Computed values

SrMg intermetallic (space group No. 221) / r2SCAN / total magnetic moment per formula unit: 0.00 μB
CuAsTe (space group No. 11) / r2SCAN / total magnetic moment per formula unit: 0.00 μB
Fe$_3$Cu$_4$In intermetallic (space group No. 47) / PBEsol (remark: another spin order may be lower) / total magnetic moment per formula unit: 7.07 μB
Rb2SiBrF5 (space group P4/nmm) / r2SCAN+rVV10 / total magnetic moment per formula unit: 0.00 μB